Simulation summary

According to r²SCAN+rVV10, amorphous La51Ta49 oxide (remark: a learned potential made the glass; this method failed its lab check; its conductivities tend to be low) has a Allen-Feldman thermal conductivity at 300 K of 0.678 W/(m K) and a thermal diffusivity at 300 K of 0.309 mm²/s. According to r2SCAN meta-GGA, cubic KBaSrO6At [F-43m, no. 216] has a lowest optical phonon at the zone centre (negative if imaginary) of -171.3 cm⁻¹. According to r²SCAN with HSE06 band edges, a vacant antimony site in arsenopyrite-type RuSbS (in the growth that favours it most) has a formation energy with Fermi level at valence band top (charge 0) of 3.10 eV, a formation energy with Fermi level at valence band top (charge -1) of 3.65 eV and a formation energy with Fermi level at valence band top (charge -2) of 4.73 eV. At the HSE06 hybrid DFT level, a film, in (100) orientation, of RhCo2Pt (about 7 Å thick, with Ni for the outermost Co) shows a density of states within about 0.2 eV of the Fermi level of 0.346 states/eV per atom, a spin polarisation near the Fermi level of -14.67 % and a largest spin moment on one atom of 2.344 μB. According to r²SCAN shifted to the HSE06 gap, Zr3Ni3As4 [I-43d] has a refractive index at long wavelengths of 4.80, an electronic permittivity of 23.1, a refractive index at 589 nm of 4.98, an onset of direct absorption at 1 per μm of 1.27 eV, a theoretical onset above band gap of 0.17 eV and an onset of direct absorption at 10 per μm of 1.55 eV. According to r²SCAN with spin–orbit coupling, orthorhombic MgPd2PtO6 [Cmmm, no. 65] (remark: The undoped crystal's own electrons and holes change the coefficient by 10 μV/K or more up to 10²⁰ per cm³ at 300 K, up to 10²⁰ at 600 K and up to 10²¹ at 900 K, and the second set's often at heavier doping and lower temperature too. Those values hang on the gap, and on giving electrons and holes the same relaxation time. r2SCAN usually makes a gap too narrow. HSE06 gives these bands a gap of 0.32 eV) has a undoped carriers of each sign (300 K) of 5.3e+19 per cm³, a undoped carriers of each sign (600 K) of 2.4e+20 per cm³ and a undoped carriers of each sign (900 K) of 4.9e+20 per cm³. According to r²SCAN+rVV10, orthorhombic indium monoiodide [Cmcm, no. 63] has a bulk modulus of 19 GPa. According to r²SCAN+rVV10, the hexagonal WC(10-10)/monoclinic TaON(11-1) interface has a shortest distance across of 1.45 Å and an interface dipole of 0.643 eV. According to r2SCAN meta-GGA, orthorhombic La3YV4O16 [C222, no. 21] has a highest polar longitudinal frequency of 947 cm-1. According to r²SCAN+rVV10, monoclinic Zn3Se2S [Cc, no. 9] has an energy of formation of -0.87 eV/atom. At the HSE06 with spin–orbit coupling level, orthorhombic LiCaSb [Pnma, no. 62] shows a undoped conductivity over relaxation time (600 K) of 0.00018 ×10¹⁸ per Ω m s and a undoped conductivity over relaxation time (900 K) of 0.010 ×10¹⁸ per Ω m s. According to r2SCAN meta-GGA, NiAuS2 [P63/mmc] has a colour CIELAB (L*) of 70, a colour CIELAB (a*) of -8, a colour CIELAB (b*) of 3 and a colour CIELAB (C*) of 9. According to HSE06 hybrid DFT, a vacant magnesium site in trigonal BaCa2MgSi2O8 [P-3, no. 147] has a transition level above valence band (-1/-2) of 1.10 eV and a transition level below conduction band (-1/-2) of 5.83 eV. According to r²SCAN+rVV10 with HSE06 band edges, monoclinic Ba3As14(010) with a tetragonal LaOF(100) overlayer has a valence offset (film less substrate) of -2.14 eV and a conduction offset (film less substrate) of 2.50 eV. According to r²SCAN+rVV10, triclinic C10H10Cl6OZr [P-1, no. 2] has an energy above hull of 117 meV/atom, a cohesive energy of 4.74 eV/atom and a density of 1.94 g/cm³. At the r2SCAN meta-GGA level, Ti6Sb2S [P-62m] (remark: metallic, and in good metals electrons carry most of the heat) shows a bulk over shear modulus of 2.24, a longitudinal sound speed of 5.88 km/s, a transverse sound speed of 3.11 km/s, a mean sound speed of 3.47 km/s, a Debye temperature of 401 K and a minimum lattice thermal conductivity of 1.0 W/(m K).